compound & space group & theory & result \\
\hline
MoCs₂O₂S₂ & C2/c & r2SCAN+rVV10 & cell volume V (28 atoms) 770.8 Å³; volume per atom 27.53 Å³ \\
HfSTe & P3m1 & PBE+rVV10L & conventional cell volume 79.20 Å³; number of formula units Z 1 \\
Pd3Sn7Sb2 & P-3m1 & DFT-PBE & volume of the conventional unit cell 307.4 Å³; number of formula units Z 1 \\
CsKNaP & P-3m1 & DFT-r2SCAN & unit-cell volume (Z = 2) 280.0 Å³; volume per atom 35.00 Å³ \\